Formula; Space group; Functional; Interstitial electron count per f.u.
La4MgRu; F-43m; r2SCAN; 0.12
La3Pd6Al2; Im-3m; r2SCAN; 0.06
Sc3Al; P63/mmc; r2SCAN; 0.47
La6Rh2C; P21/c; r2SCAN; 0.16
CaMg14Sb; Amm2; r2SCAN; 0.84